DFT results

Calculations on a Cr substitutional on Cd (Cr<sub>Cd</sub>) in cubic cadmium telluride with HSE06 hybrid DFT yield a (+/0) donor level above the valence band of 0.10 eV, a donor ionization energy (+/0) of 1.47 eV, an acceptor ionization energy (0/−) of 1.33 eV and a (0/−) acceptor level below the conduction band of 0.24 eV. Experimentally, CdTe (F-43m) has a defect level above the valence band of 1.3 eV (for Cr, single acceptor (0/-)).

With r²SCAN+U, we obtain for Ba2 H1 O22 P6 V3 (P-1, No. 2) a band gap pressure coefficient of 10.0 meV/GPa, a computed volumetric deformation potential of the energy gap of -0.71 eV, a computed V(∂E<sub>g</sub>^dir/∂V) of -0.56 eV, a volume scaling exponent of the magnetic moment of 0.06 and a bulk modulus under hydrostatic loading of 71.2 GPa.

With r²SCANh, we obtain for S2 Se5 Sr8 (I4/mmm, No. 139) a net magnetic moment μ of 0.00 μB/atom.

With r2SCAN meta-GGA, we obtain for In1 Ru1 Y1 (P-62m, No. 189) an yttrium electric field gradient (V<sub>zz</sub>) of 2.36 ×10²¹ V/m², an yttrium electric field gradient (EFG) asymmetry parameter of 0.52, an indium electric field gradient (V<sub>zz</sub>) of -2.54 ×10²¹ V/m², an indium electric field gradient (EFG) asymmetry parameter of 0.45, a magnitude of the In quadrupole coupling constant of 47.5 MHz and a highest nuclear quadrupole resonance frequency of indium of 7.78 MHz.

Calculations on CuC<sub>6</sub>H<sub>8</sub>O<sub>4</sub>·2H<sub>2</sub>O (P-1, No. 2) with r²SCAN+rVV10 yield an O 2p electron count per atom (filled states) of 4.8 and an occupied O 2p band center relative to the valence band maximum of -4.11 eV.

Calculations on Na2CaCl4 (Cmmm) with DFT-LDA yield a hole conductivity effective mass (directional harmonic mean) of 1.443 mₑ, an isotropic shear modulus μ (Hill approximation) of 12.89 GPa, a Young's modulus E in the Hill approximation of 32.58 GPa, a Poisson's ratio (Voigt–Reuss–Hill average) of 0.263 and a longitudinal wave velocity of the polycrystalline aggregate of 4.159 km/s.

Calculations on Rb1 S6 Tl3 U2 (C2/m, No. 12) with r²SCAN+rVV10 yield an energy separation to the next valence band of the same spin of 0.24 eV.

With r2SCAN meta-GGA, we obtain for F3 I1 Sn2 (C222<sub>1</sub>, No. 20) a frequency ω of the strongest infrared-active mode of 284 cm^-1, an intensity of the strongest IR band of 688 km/mol, a summed IR intensity ΣI_IR of 2651 km/mol and a highest polar LO phonon frequency of 441 cm^-1.

With r2SCAN meta-GGA, we obtain for Al3 Pd1 Sc3 Sn2 (P-62m, No. 189) a d<sub>NN</sub>(Pd–Al) of 2.62 Å, a d<sub>NN</sub>(Al–Sn) of 2.77 Å and a d<sub>NN</sub>(Sc–Pd) of 2.80 Å.

Calculations on C<sub>12</sub>H<sub>8</sub>CoN<sub>10</sub> (C2/m, No. 12) with r²SCAN+rVV10 yield an energy separation to the next valence band of the same spin of 0.47 eV and an energy separation between the spin-up and spin-down valence-band maxima of 0.31 eV.

With r²SCAN with HSE06 band edges, we obtain for a N substitutional on O (N<sub>O</sub>) in O8 Pb1 Se2 U1 (Pmc2<sub>1</sub>, No. 26) (site 4c at 0.35 0.35 0.61) an emission FWHM at room temperature for electron capture in charge state 0 of 0.61 eV.

With a dielectric-dependent hybrid+SOC, we obtain for the BaTiO<sub>3</sub>/PbHf<sub>0.75</sub>Sn<sub>0.25</sub>O<sub>3</sub> heterojunction, coherently strained to (001)-oriented BiScO<sub>3</sub> (remark: this method failed a lab check: barrier for electrons) a barrier height for electrons going from the first layer to the second layer of 0.376 eV.

Calculations on glassy Sb<sub>5</sub>Se<sub>72</sub>Te<sub>23</sub> with r²SCAN with HSE06's shift (remark: a learned potential made the glass) yield a refractive index (1550 nm) of 3.922.

Calculations on Pn-3m SiC2N4(110) on Cmc21 HfGeTe4(010) with r²SCAN+rVV10 yield an ideal work of separation of 0.373 J/m2, a shortest interfacial contact distance of 2.30 Å and an interface dipole potential of 0.277 eV.

Calculations on Ag4 Au5 Mn1 (P4/mmm, No. 123) with r²SCAN+SOC yield an orbital contribution to the Mn magnetic moment with spins oriented along the c axis of -0.004 μB and a Mn orbital moment for magnetization along the a axis of -0.010 μB.

With r2SCAN meta-GGA, we obtain for Ba1 O3 Os1 (Pm-3m, No. 221) a wavelength of the dip in reflectivity of 500 nm and a reflectance at the dip of 8 %.

Calculations on a Ca1 La1 O6 Ti2(0 1 0) slab (Pmn2<sub>1</sub>, No. 31) (2 O termination above La) with r2SCAN meta-GGA yield a directionally averaged tensile surface stress of 0.8 N/m.

Calculations on Ga1 In1 S4 Zn1 (I-4, No. 82) (at 300 K) with r2SCAN meta-GGA yield an a-axis lattice thermal conductivity of 9.3 W/m-K, a lattice thermal conductivity along the b axis of 9.3 W/m-K and a c-axis lattice thermal conductivity of 12 W/m-K.

With HSE06 hybrid DFT, we obtain for a Ce substitutional on Hf (Ce<sub>Hf</sub>) in glassy O<sub>0.6667</sub>Hf<sub>0.1667</sub>Si<sub>0.1667</sub> (remark: this method failed its lab check; a learned potential made the glass) a site-to-site standard deviation of the ε(+1/0) transition level relative to the valence band maximum of 0.19 eV and a site-to-site standard deviation of the ε(0/-1) transition level relative to the valence band maximum of 0.20 eV.

With r²SCAN+SOC, we obtain for holes in Li2P2S6 (C2/m) a 300 K Seebeck coefficient when doped to 1e+18 carriers per cubic centimeter of 558 uV/K, a 300 K Seebeck coefficient when doped to 1e+19 carriers per cubic centimeter of 363 uV/K, a 300 K Seebeck coefficient when doped to 1e+20 carriers per cubic centimeter of 194 uV/K and a 300 K Seebeck coefficient when doped to 1e+21 carriers per cubic centimeter of 88 uV/K.

Calculations on an Al2 C2 Cr1 V3(11-20) slab (P3m1, No. 156) (5.7 Å film) with SevenNet-l3i5 (machine-learned potential) yield a γ<sub>surf</sub> of 2.73 J/m2.

With r2SCAN meta-GGA, we obtain for an As4 Ba3 Pt4(0 1 5) slab (Immm, No. 71) a γ<sub>surf</sub> of 0.66 J/m2.

Calculations on bismuth oxytelluride (I4/mmm, No. 139) with r²SCAN+rVV10 with the gap of HSE06, with independent particles yield a k<sub>film</sub>(248 nm) of 2.95 and a film refractive index at 248 nm of 2.15.

Calculations on sodium orthothiosilicate (P-42<sub>1</sub>c, No. 114) with r2SCAN meta-GGA yield a sulfur electric field gradient (V<sub>zz</sub>) of 11.4 ×10²¹ V/m², a sulfur electric field gradient (EFG) asymmetry parameter of 0.20, a magnitude of the S quadrupole coupling constant of 19.1 MHz and a highest nuclear quadrupole resonance frequency of sulfur of 9.62 MHz.

Calculations on Ba2 Ge4 Sr3 (P2<sub>1</sub>/c, No. 14) with r2SCAN meta-GGA yield a magnetic moment on the barium atom of 0.05 μB.

Calculations on Ba2ZnAsBi (P21/m) (-3% biaxial strain in the (010) plane, other dimensions held) with HSE06 hybrid DFT yield a computed bandgap of 0.75 eV.

With r2SCAN meta-GGA, we obtain for Mg1 Rh1 Te1 (F-43m, No. 216) an enthalpy of formation of -0.60 eV atom⁻¹.

With DFT-LDA, we obtain for a P substitutional on Si (P<sub>Si</sub>) (next to 2 Ge and 2 Si) in Ge3 Si5 (P-4m2, No. 115) (1 in 20) (remark: doubtful: it includes the strain energy of another functional's geometry) an energy of substitution of 0.23 eV.

Calculations on Sb substituting for W (site 1 of 2) in NbW3Se8 (Imm2) (1 in 6) with HSE06 hybrid DFT yield an average DOS within approximately ±0.4 eV of the Fermi level of 0.135 states/eV per atom.

Calculations on YZrAl4 (F-43m) with rSCAN (remark: doubtful: it includes the strain energy of another functional's geometry) yield an enthalpy of formation of -0.58 eV atom⁻¹.

With r²SCAN+rVV10, we obtain for C12H32N2O20P4Sn6 (P-1) a N 2p electron count per atom (filled states) of 3.1, an occupied N 2p band center relative to the valence band maximum of -7.61 eV, a H 1s electron count per atom (filled states) of 0.6, an occupied H 1s band center relative to the valence band maximum of -5.97 eV, a Sn 5s electron count per atom (filled states) of 1.6 and an occupied Sn 5s band center relative to the valence band maximum of -3.52 eV.

With r2SCAN meta-GGA, we obtain for F1 O4 Rb3 S1 (I4/mcm, No. 140) an enthalpy of formation of -2.23 eV atom⁻¹.